DFT results

PtIrRh4Ni2 in P4/mmm, #123
functional: r²SCAN
unscreened free-electron (Drude) plasma energy: 5.47 eV
minimum unscreened plasma energy over polarizations: 4.34 eV
−ε_1/ε_2 at 633 nm: 0.76
solar absorptance α_s (opaque): 22 %
visible light transmittance of a 10 nm film: 11 %
width of the hyperbolic frequency range: 0.00 eV

In2(SO4)3·5H2O in P-1, #2
functional: r2SCAN+rVV10
hole DOS mass m_dh: 15 m₀
effective density of states for holes at room temperature: 1.5e+21 per cm³
energy separation ΔE to the next valence band: 0.00 eV

Te2Se, 2D sheet, parallel-stacked bilayer, Te on top of Te
functional: mTASK
remark: doubtful: a label or description may not fit the structure that was computed
IP: 5.69 eV

S-for-As or S-for-P substitution at the heterointerface of In0.5Al0.5As on (001)-oriented InP, incorporated dose: 0.72x10^14 at/cm2
functional: r²SCAN
interface segregation energy with respect to a bulk-like site in InP: 0.01 eV
interface segregation energy with respect to a bulk-like site in In0.5Al0.5As: -0.07 eV

Tl3NpSb2Te6 in C2/m
functional: r2SCAN+rVV10
energy offset ΔE to the next same-spin valence band: 0.30 eV

Ga2Pt2NiMnTi2 in P-4m2, #115
functional: r2SCAN + spin-orbit coupling
spin-only saturation magnetization μ₀M_s: 0.07 T

AgCaP in P6_3/mmc, #194
functional: HSE06
calculated energy gap: 0.85 eV

ZnAgZr in P-6m2, #187
functional: r²SCAN
heat of formation: -0.18 eV/atom

IrRhYSi2 in I-4m2, #119
functional: r²SCAN
orbital-resolved DOS at E_F for Y 4d (eV⁻¹ per Y atom): 0.63
orbital-resolved DOS at E_F for Rh 4d (eV⁻¹ per Rh atom): 0.32
orbital-resolved DOS at E_F for Ir 5d (eV⁻¹ per Ir atom): 0.33
orbital-resolved DOS at E_F for Si 3p (eV⁻¹ per Si atom): 0.21

cubic Rb2TeCl6(110)/tetragonal BaTiO3(110) heterostructure
functional: r2SCAN+rVV10 with HSE06 band edges
band offset VBM(Rb2TeCl6) − VBM(BaTiO3): 0.162 eV
band offset CBM(Rb2TeCl6) − CBM(BaTiO3): -0.0478 eV

GaCoHf2 in P2_1/m, #11
functional: r2SCAN + spin-orbit coupling
Co orbital moment for magnetization along the b axis: 0.060 Bohr magnetons

GaSc5Si2 in I4/mcm, #140
functional: r²SCAN
per-atom electron population of the occupied Si(3p) states: 3.3
centre of gravity of the occupied Si 3p states with respect to the Fermi energy: -2.81 eV

GeSi2S6 in C2/c, #15, hole carriers
functional: HSE06 + spin-orbit coupling
Seebeck coefficient at room temperature and a carrier concentration of 1e+18 cm⁻³: 533 μV K⁻¹
Seebeck coefficient at room temperature and a carrier concentration of 1e+19 cm⁻³: 336 μV K⁻¹
Seebeck coefficient at room temperature and a carrier concentration of 1e+20 cm⁻³: 158 μV K⁻¹

KRbCs4Sb2 in P-6m2, #187
functional: r²SCAN
volume: 52.4 Å³ per atom

Ni2Zr3HfGe2Si2 in Cm, #8, at 10 GPa
functional: HSE06
DOS near E_F (about ±0.2 eV): 0.402 states/eV per atom

vacancy-ordered double perovskite rubidium hexabromotitanate(IV), hole carriers
functional: HSE06 + spin-orbit coupling
Seebeck coefficient at 600 K and a carrier concentration of 1e+18 cm⁻³: 736 μV K⁻¹
Seebeck coefficient at 600 K and a carrier concentration of 1e+19 cm⁻³: 538 μV K⁻¹
Seebeck coefficient at 600 K and a carrier concentration of 1e+20 cm⁻³: 344 μV K⁻¹
Seebeck coefficient at 600 K and a carrier concentration of 1e+21 cm⁻³: 167 μV K⁻¹